Calculated properties

[r²SCAN+rVV10] PdTeSe4 (C2/m): calculated band gap including spin-orbit coupling = 0.00 eV
[r²SCAN] BaSrAu3 (Cmcm): calculated band gap including spin-orbit coupling = 0.00 eV